| Crystal | Symmetry | Case | Functional | Remark | Result |
|---|---|---|---|---|---|
| zinc beryllium telluride ZnBeTe2 | Pmn21 | 600 K | r²SCAN+rVV10 | - | ω at 50% κph accumulation 40 cm-1; ω at 90% κph accumulation 101 cm-1 |
| Hf (0001) [P63/mmc] grown on Na2Te (111) [Fm-3m] | - | - | r²SCAN+rVV10 | - | shortest film–substrate distance 3.00 Å; interface dipole (ID) 2.87 eV |
| strontium titanium hafnium oxide SrTi2HfO6 | P4/mmm | external pressure of 6 GPa | MACE-MPA-0 (machine-learned potential) | - | cell volume per atom 11.4 Å^3/atom |
| ScPd intermetallic | Cmcm | - | DFT (r2SCAN) | - | nearest-neighbour bond length d(Sc–Pd) 2.69 Å |
| Ni2Ge (001) [Pnma] grown on ZnO (11-20) [P63mc] | - | - | r²SCAN+rVV10 | this method failed a lab check: work of separation | work of separation 1.68 J m-2 |
| C20H17F5N2O2 | P1 | - | r²SCAN+rVV10 | - | elastic modulus c11 23.1 GPa; elastic modulus c12 4.8 GPa; elastic modulus c13 10.3 GPa; elastic modulus c22 15.3 GPa; elastic modulus c23 10.1 GPa; elastic modulus c33 20.6 GPa |
| Sb21Te18S61 glass (at.%) | - | - | r²SCAN+rVV10 | a learned potential made the glass; this method failed its lab check; its conductivities tend to be low | κAF(300 K) 0.171 W m⁻¹ K⁻¹; thermal diffusivity D at room temperature 0.127 mm²/s |
| ZrP2O7 (zirconium pyrophosphate) | Pnnm | positive charge carriers (holes) | HSE06 + spin-orbit coupling | - | maximum S²σ/τ at room temperature 11 ×10¹⁰ W/(m K² s); maximum S²σ/τ at 600 K 21 ×10¹⁰ W/(m K² s); maximum S²σ/τ at 900 K 27 ×10¹⁰ W/(m K² s) |
| K3Li2Ba3Al4O2(BO3)6F | P-62c | - | r²SCAN shifted to the HSE06 gap | - | static refractive index n(0) 1.57; electronic part of the relative permittivity (εel) 2.48; refractive index at 589 nm 1.59; optical anisotropy Δn in the long-wavelength limit 0.035; optical anisotropy Δn (589 nm) 0.036; Abbe number (νd) 67 |
| Ti2CuGa | P4/mmm | - | DFT (r2SCAN) | - | density of states at the Fermi energy 0.62 per eV per atom |
| TaPt4Al5 intermetallic | P4/mmm | - | HSE12s | - | theoretical VBM–CBM gap 0.00 eV |
| ordered Hg0.5Zn0.5Te(1 1 0) slab | I-42d | 8.9-Å-thick slab | Stillinger-Weber (force field) | - | E_surf 0.56 J m-2 |
| ordered BeSe0.5S0.5 | P-4m2 | - | DFT (r2SCAN) | - | average Bader volume of Be 2.1 Å^3; average Bader volume of Se 30.7 Å^3; average Bader volume of S 28.1 Å^3 |
| SrMg2Bi2 | P-3m1 | (10-10) surface, ending in half a plane of Sr over MgBi, from the bulk band edges | hybrid DFT (HSE06) | - | surface ionisation energy 3.18 eV |
| BaNi(CO3)2 | R-3 | - | r²SCAN+U | - | O quadrupolar coupling constant CQ (absolute value) 7.92 MHz; highest NQR transition frequency for O 2.11 MHz |
| α-zinc metaphosphate | - | - | DFT (r2SCAN) | - | electron effective mass 0.48 m_0 |
| SrMgSi2O6 | C2/c | - | DFT (r2SCAN) | - | valence-band separation Ev1 − Ev2 0.00 eV |
| K2CuVSe2S2 | Fdd2 | - | hybrid DFT (HSE06) | - | theoretical minimum direct band gap 1.96 eV |
| Mg7S2Se2Te3 | R3m | under biaxial strain of -1.5% in the (11-20) plane | PET-OMAD-S (machine-learned potential) | - | cell volume per atom 27.5 Å^3/atom |
| CaNi2Ga intermetallic | P63/mmc | neutral nickel-on-gallium antisite, 32-atom supercell | SCAN+rVV10 | - | electronic DOS in a window of about ±0.4 eV centered on the Fermi energy 0.645 states/eV per atom |
| Ca4GeN4(0 0 1) slab | P-1 | outermost layer Ca, subsurface CaN, from the bulk band edges | hybrid DFT (HSE06) | - | surface ionisation energy 2.86 eV |
| cadmium germanium phosphide chalcopyrite | - | hydrogen interstitial defect, at the chemical potential limit most favorable to the defect | r²SCAN with HSE06 band edges | further charges may be stable | defect formation energy ΔHD,q (q = +1, EF = EV) 0.64 eV; defect formation energy ΔHD,q (q = -1, EF = EV) 3.29 eV |
| barium hafnium nitride BaHfN2 | P4/nmm | nitrogen vacancy, Wyckoff site 2c, atomic coordinates 0.25, 0.25, 0.68 | r²SCAN with HSE06 band edges | further charges may be stable | ZPL (e⁻ capture at q = +2) 1.23 eV; lattice reorganization energy λ (e⁻ capture, initial q = +2) 0.36 eV; ⟨ħω⟩ (e⁻ capture, initial q = +2) 54 meV; S (Huang–Rhys, lower bound) for e⁻ capture at q = +2 6.7; classical electron capture barrier for charge state +2 0.53 eV; emission maximum assuming radiative electron capture by a center of charge +2 0.87 eV |
| MnNi2Co | I4/mmm | - | MEAM (force field) | - | minimum optical phonon frequency ω_min at the Γ point (imaginary modes negative) 197.3 cm-1 |